{"formula": "GaAl3N2P2", "sg": "No. 156", "xc": "TM", "volume [A^3/atom]": 15.2}
{"formula": "Ag2GaAlSe2S2", "sg": "No. 5", "xc": "r2SCAN", "volume [A^3/atom]": 22.9}
{"formula": "La2AuIn2", "sg": "No. 12", "xc": "r2SCAN", "5d-projected local density of states at the Fermi level per eV per lanthanum atom": 0.87, "4f-projected local density of states at the Fermi level per eV per lanthanum atom": 0.10, "5d-projected local density of states at the Fermi level per eV per gold atom": 0.087, "5s-projected local density of states at the Fermi level per eV per indium atom": 0.023, "5p-projected local density of states at the Fermi level per eV per indium atom": 0.65}
{"formula": "Cu2HgSiS4", "sg": "No. 31", "case": "La_Hg defect, in the growth that favours it most", "xc": "r2SCAN with HSE06 band edges", "remark": "further charges may be stable", "formation energy at the VBM for charge state +1 [eV]": 0.63, "formation energy at the VBM for charge state -1 [eV]": 3.67}
{"formula": "Ti8CN7", "sg": "No. 225", "xc": "r2SCAN", "3d-projected local density of states at the Fermi level per eV per titanium atom": 0.64, "2p-projected local density of states at the Fermi level per eV per carbon atom": 0.085, "2p-projected local density of states at the Fermi level per eV per nitrogen atom": 0.10}
{"formula": "ZrCu2Al2", "sg": "I4/mmm", "xc": "r2SCAN", "resistivity × MFP, worst axis [×10⁻¹⁶ Ω m²]": 12.4}
{"formula": "YPtSn2", "sg": "No. 129", "xc": "r2SCAN", "average atomic basin volume of yttrium from Bader analysis [Å^3]": 16.5, "average atomic basin volume of platinum from Bader analysis [Å^3]": 27.4, "average atomic basin volume of tin from Bader analysis [Å^3]": 24.9}
{"formula": "NdMnB4(010) surface", "sg": "No. 55", "case": "top layer 2 B, then Nd", "xc": "r2SCAN", "mean surface energy γ [J m-2]": 2.37, "average isotropic surface stress (positive = tensile) [N/m]": 0.6}